DFT results

Compound  Space group  System  Method  Shear modulus [GPa]  Young's modulus [GPa]  experiment
HgF  I4/mmm  -  r²SCAN  16  43  -
V2N  Pnnm  -  PBE  151.1  379  -
Li2IrCuZn2  P3m1  -  r²SCAN  32  86  -
zinc-blende CdS  -  spin polarization neglected  r²SCAN+rVV10  16  44  CdS (hexagonal, P63mc): shear modulus = 15 GPa (293 K, polycrystal average from single-crystal data), Young's modulus = 42 GPa (293 K, polycrystal average from single-crystal data)
LaZnSn  P63/mmc  -  r²SCAN  45  108  -
InO(OH)  Pmn21  -  PBE  60  153  -
Sc3Ni2ZnAl3  P-62m  -  r²SCAN  58  147  -
BaNiCuP2  I-4m2  -  r²SCAN  39  100  -
Mg3Ti4V2N9  I41/a  no spin  r²SCAN  179  432  -
Ta2N  P-31m  -  r²SCAN  163  414  Ta2N (P63/mmc): Young's modulus = 350 GPa (as-sputtered, less dense than annealed film, on sapphire, nanoindentation)
Zr2CS  P-6m2  -  r²SCAN  117  286  -
Cr3P  I-4  spin polarization neglected  PBE  111  288  -
CoNi4Zn2Al3  P4/mmm  spin polarization neglected  r²SCAN  73  192  -
ReNiIr  Ama2  -  r²SCAN  140  370  -
Y2CuGeBi  P63/mmc  -  r²SCAN  48  120  -
Cs2NaAu3As2  R-3m  -  r²SCAN+rVV10  7.9  21.5  -
CePtIn  P-62m  -  PBE  37.1  99  -
CsAl2F7  Cmcm  -  r²SCAN+rVV10  37  89  -
YPdSb2  P4/nmm  no spin  r²SCAN  30  79  -
TlCuS  Pnma  -  r²SCAN+rVV10  21  55  -
Na2HfF6  P-62m  -  r²SCAN  34.1  88  -
LaCo4Si4  I4/m  -  PBE  57  152  -
Y2ScRhSe6  P21/c  -  r²SCAN  36  92  -
Li2SrGeS4  I-42m  -  PBE  22  57  -